First-principles data

Crystal	Symmetry	Theory	Remark	Result
aluminum monoselenide	Immm, #71	HISS	-	unit cell volume (Z = 2) 79.11 Å³; volume per atom 19.78 Å³
CsCuO2	Cmcm, #63	DFT (PBE)	-	volume of the conventional unit cell (Z = 4) 366.7 Å³
trimanganese silicide	Pm-3n, #223	r2SCAN meta-GGA	-	conventional cell volume (Z = 2) 101.9 Å³
Ba2ZrSnO6	Fm-3m, #225	rigid-ion Morse (force field)	-	cell volume 575.8 Å³; number of atoms in the cell 40
Mg5Se2Te3	R3m	MACE-MPA-0+D3(BJ) (machine-learned potential)	-	volume of the unit cell (hexagonal axes) 903.1 Å³; number of formula units Z 3
Ag7Cu3	P4/mmm	r2SCAN meta-GGA	-	unit cell volume 155.4 Å³; number of atoms in the cell 10
Al3PNSb	Imm2, #44	PBE+D4	-	volume of the unit cell (12 atoms) 221.8 Å³
Ti2ZrVGe2	P-4m2, #115	DFT (PBEsol)	-	volume of the unit cell 97.99 Å³; number of formula units Z 1; volume per atom 16.33 Å³
B2 TiRu	-	r2SCAN meta-GGA	-	volume of the unit cell 29.00 Å³; number of atoms in the cell 2
lanthanum yttrium oxide	R-3, #148	WC	-	unit cell volume (hexagonal axes) 473.3 Å³; number of atoms in the cell 30
Mg4Sc4ZnNi	Cmmm, #65	SevenNet-l3i5 (machine-learned potential)	doubtful: it relaxed to a cell whose proportions differ from the given one's by over 8%	unit cell volume (Z = 2) 425.0 Å³; volume per atom 21.25 Å³
Y2CS	R-3m, #166	r2SCAN+rVV10	-	unit cell volume (hexagonal axes, Z = 3) 226.6 Å³; volume per atom 18.88 Å³
VCu3	Pm-3m, #221	HSE06 hybrid DFT	-	unit-cell volume 53.16 Å³; number of atoms in the cell 4
A15 V3Pt	Pm-3n	MEAM (force field)	-	conventional cell volume (Z = 2) 112.1 Å³; volume per atom 14.01 Å³
LiGe	P4/mmm, #123	r2SCAN meta-GGA	-	unit-cell volume (Z = 1) 30.96 Å³; volume per atom 15.48 Å³
perovskite KNiF3	Pm-3m	r2SCAN0	-	conventional cell volume (Z = 1) 63.25 Å³